formula & space group & system & theory & result & experiment \\
\hline
Hf2V3Ge & P6_3/mmc, hexagonal & - & r²SCAN & ΔE_hull 41 meV per atom; cohesion energy 5.42 eV per atom; density of states at the Fermi level 0.48 per eV per atom; γ_band 6.84 mJ/(mol K²); mass density 9.61 g/cm3; formation energy per atom including spin-orbit coupling -0.320 eV per atom & - \\
HfZr2Co2 & P4/mbm, tetragonal & - & r²SCAN & ΔE_hull 161 meV per atom; cohesion energy 5.57 eV per atom; density of states at the Fermi level 1.11 per eV per atom; γ_band 13.00 mJ/(mol K²); mass density 9.08 g/cm3; formation energy per atom including spin-orbit coupling -0.136 eV per atom & - \\
VMnPd4 & Pmmm, orthorhombic & - & r²SCAN & ΔE_hull 33 meV per atom; cohesion energy 4.40 eV per atom; density of states at the Fermi level 0.60 per eV per atom; γ_band 8.58 mJ/(mol K²); mass density 10.04 g/cm3 & - \\
HgTe & P3221 & - & r²SCAN & absolute entropy at 298.15 K 112.52 J/(mol K) & HgTe (F-43m): standard entropy = 27 cal/(mol K) (298 K) \\
La3Cu7Zn2 & R-3m, rhombohedral & - & r²SCAN & ΔE_hull 61 meV per atom; cohesion energy 3.66 eV per atom; density of states at the Fermi level 0.61 per eV per atom; γ_band 17.2 mJ/(mol K²); mass density 7.87 g/cm3 & - \\
MgNi3S4 & P-43m, cubic & - & PBEsol+DMFT & Sommerfeld parameter γ 19.248 mJ/(mol K²) & - \\
YZr2Al2 & P4/mbm, tetragonal & - & r²SCAN & ΔE_hull 81 meV per atom; cohesion energy 4.91 eV per atom; density of states at the Fermi level 0.81 per eV per atom; γ_band 9.50 mJ/(mol K²); mass density 4.91 g/cm3 & - \\
HfSnSe4 & P2/m, monoclinic & - & r²SCAN+rVV10 & ΔE_hull 56 meV per atom; cohesion energy 4.43 eV per atom; density of states at the Fermi level 0.12 per eV per atom; γ_band 1.68 mJ/(mol K²); mass density 6.53 g/cm3; formation energy per atom including spin-orbit coupling -0.936 eV per atom & - \\
TbFe2Zn20 & Fd-3m, cubic & - & r²SCAN & ΔE_hull 23 meV per atom; density of states at the Fermi level 0.27 per eV per atom; γ_band 15.0 mJ/(mol K²); mass density 7.79 g/cm3; total magnetization excluding 4f moments 2.35 μB per formula unit & - \\
PtRh & R-3m, rhombohedral & - & PET-OMAD-S (machine-learned potential) & frequency of the lowest Γ-point optical mode (negative values denote imaginary frequencies) 129.9 cm^-1; directionally averaged linear coefficient of thermal expansion (CTE) at 300 K 10.50 ×10⁻⁶ K⁻¹; CTE perpendicular to c at 300 K 10.10 ×10⁻⁶ K⁻¹; linear thermal expansion coefficient parallel to the c axis at 300 K 11.30 ×10⁻⁶ K⁻¹; Grüneisen constant γ at 300 K 3.148; constant-pressure heat capacity (Cp) at 300 K 49.04 J/(mol K) & - \\
RuS4 & C2/c, monoclinic & - & PBEsol+DMFT & Sommerfeld parameter γ 6.490 mJ/(mol K²) & - \\
Cu3Zn & Imm2, orthorhombic & - & r²SCAN & ΔE_hull 15 meV per atom; cohesion energy 3.35 eV per atom; density of states at the Fermi level 0.26 per eV per atom; γ_band 2.40 mJ/(mol K²); mass density 8.93 g/cm3 & - \\
Ru2Ge & Immm, orthorhombic & - & PBEsol+DMFT & Sommerfeld parameter γ 9.198 mJ/(mol K²) & - \\
Lu2Zn2O5 & Pnnm, orthorhombic & - & PET-MAD, harmonic, on a structure that the potential relaxed and DFT didn't & upper edge divided by lower edge of the lowest-frequency gap in the phonon spectrum computed with a machine-learning force field (1 without a gap) 1.19; zero-point vibrational energy (ZPVE) from a machine-learning interatomic potential 53.9 meV per atom; vibrational entropy at 298 K from a machine-learning potential 221.4 J/(mol K) & - \\
Zr4RuCu & Cmmm, orthorhombic & biaxial ε∥ = -1%, (100) plane & PBEsol+DMFT & Sommerfeld parameter γ 8.232 mJ/(mol K²) & - \\
GaAl2Sb3 & C222, orthorhombic & - & r²SCAN & frequency of the lowest Γ-point optical mode (negative values denote imaginary frequencies) 59.97 cm^-1; directionally averaged linear coefficient of thermal expansion (CTE) at 300 K 5.234 ×10⁻⁶ K⁻¹; Grüneisen constant γ at 300 K 0.663; constant-pressure heat capacity (Cp) at 300 K 138.72 J/(mol K); absolute entropy at 298.15 K 203.88 J/(mol K) & - \\
CaYCu2 & Fm-3m, cubic & - & r²SCAN & ΔE_hull 91 meV per atom; cohesion energy 3.59 eV per atom; density of states at the Fermi level 0.71 per eV per atom; γ_band 6.72 mJ/(mol K²); mass density 5.06 g/cm3 & - \\
KCrSnS4 & Pm, monoclinic & - & r²SCAN & isochoric molar heat capacity at 50 K 36.4 J/(mol K); isochoric molar heat capacity at 100 K 89.6 J/(mol K); isochoric molar heat capacity at 200 K 142.1 J/(mol K); isochoric molar heat capacity at 298 K 158.2 J/(mol K); isochoric molar heat capacity at 600 K 170.1 J/(mol K); isochoric molar heat capacity at 1000 K 172.9 J/(mol K) & - \\
La3YO6 & R-3, rhombohedral & - & r²SCAN & volume V at T = 300 K 17.67 Å³/atom; theoretical density at a temperature of 300 K 5.65 g/cm3; bulk modulus without zero-point or thermal effects 124 GPa; B(0 K) 122 GPa; B(300 K) 120 GPa; isobaric heat capacity at 300 K 215 J/(mol K) & - \\
Sc2V4Co3C3 & C2/c, monoclinic & - & r²SCAN & ΔE_hull 36 meV per atom; cohesion energy 5.77 eV per atom; density of states at the Fermi level 0.51 per eV per atom; γ_band 14.4 mJ/(mol K²); mass density 5.89 g/cm3 & - \\
Hf2MnZn & P4/mmm, tetragonal & - & r²SCAN & ΔE_hull 50 meV per atom; cohesion energy 4.52 eV per atom; density of states at the Fermi level 0.48 per eV per atom; γ_band 4.56 mJ/(mol K²); mass density 11.83 g/cm3; formation energy per atom including spin-orbit coupling -0.166 eV per atom & - \\
Ru2RhAl3 & Cmmm, orthorhombic & - & PBEsol+DMFT & Sommerfeld parameter γ 9.936 mJ/(mol K²) & - \\
BaCu2Se2 & I4/mmm, tetragonal & - & r²SCAN & vibrational entropy S_vib at T = 50 K 43.0 J/(mol K); vibrational entropy S_vib at T = 100 K 102.0 J/(mol K); vibrational entropy S_vib at T = 200 K 179.5 J/(mol K); vibrational entropy S_vib at T = 298 K 227.5 J/(mol K); vibrational entropy S_vib at T = 600 K 313.5 J/(mol K); vibrational entropy S_vib at T = 1000 K 377.0 J/(mol K) & - \\
La4CoBi2 & Cmmm, orthorhombic & - & PBEsol+DMFT & Sommerfeld parameter γ 13.804 mJ/(mol K²) & - \\
RbTl2TaTe4 & I222, orthorhombic & - & r²SCAN+rVV10 & ΔE_hull 94 meV per atom; cohesion energy 3.46 eV per atom; density of states at the Fermi level 0.04 per eV per atom; γ_band 0.72 mJ/(mol K²); mass density 6.21 g/cm3; formation energy per atom including spin-orbit coupling -0.453 eV per atom & - \\
TaCo3 & I4/mmm, tetragonal & - & PBEsol+DMFT & Sommerfeld parameter γ 17.584 mJ/(mol K²) & - \\
BaSi2 & P4_332, cubic & - & PBEsol & directionally averaged linear coefficient of thermal expansion (CTE) at 300 K 11.11 ×10⁻⁶ K⁻¹; Grüneisen constant γ at 300 K 1.270; constant-pressure heat capacity (Cp) at 300 K 69.48 J/(mol K); absolute entropy at 298.15 K 98.07 J/(mol K) & BaSi2 (Pnma): linear thermal expansion coefficient = 8.2 10⁻⁶/K (293 to 923 K) \\
Ca5Pt2Sb & I4/mcm, tetragonal & - & r²SCAN & ΔE_hull 12 meV per atom; cohesion energy 4.01 eV per atom; density of states at the Fermi level 0.55 per eV per atom; γ_band 10.32 mJ/(mol K²); mass density 5.37 g/cm3; formation energy per atom including spin-orbit coupling -0.947 eV per atom & - \\
UAuSb2 & P4/nmm, tetragonal & - & r²SCAN & cohesion energy 3.99 eV per atom; density of states at the Fermi level 0.34 per eV per atom; γ_band 3.24 mJ/(mol K²); mass density 11.39 g/cm3; formation energy per atom including spin-orbit coupling -0.474 eV per atom & - \\
Pt3Cu3Al2 & Pmmm & - & r²SCAN & ΔE_hull 35 meV per atom; cohesion energy 5.11 eV per atom; density of states at the Fermi level 0.22 per eV per atom; γ_band 4.24 mJ/(mol K²); mass density 12.84 g/cm3; formation energy per atom including spin-orbit coupling -0.602 eV per atom & - \\
IrAl2 & Pnma, orthorhombic & - & r²SCAN & ΔE_hull 38 meV per atom; cohesion energy 5.61 eV per atom; density of states at the Fermi level 0.22 per eV per atom; γ_band 1.56 mJ/(mol K²); mass density 9.24 g/cm3; formation energy per atom including spin-orbit coupling -0.828 eV per atom & - \\
TiZrTa2Si2 & I4mm, tetragonal & - & PBEsol+DMFT & Sommerfeld parameter γ 7.458 mJ/(mol K²) & - \\